MnCuGa (Imma), (301) surface
functional: r²SCAN
surface energy: 1.33 J/m²

Al1 Lu3 O6(10-11) surface (R-3)
functional: r²SCAN
surface energy: 1.58 J/m²

Cu2In2Se3S (C2), (210) surface
functional: r²SCAN+rVV10
surface energy: 0.62 J/m²

Cr1 Cu1 O3 S1 Sr2(100) surface (P4/nmm), 7.7 Å film
functional: r²SCAN
surface energy: 0.96 J/m²

C2 Ti3 V1(110) surface (Imma), terminated by a half layer of C, with Ti beneath
functional: r²SCAN
surface energy: 2.58 J/m²

sulvanite Cu3VS4(100) surface
functional: r²SCAN
remark: may be polar
surface energy: 0.72 J/m²

B1 Fe6 Ga2(10-10) surface (P-62m), Fe-terminated, with Ga beneath
functional: r²SCAN
surface energy: 1.82 J/m²

O1 P2 Sr3(310) surface (P4/mbm)
functional: r²SCAN
surface energy: 0.85 J/m²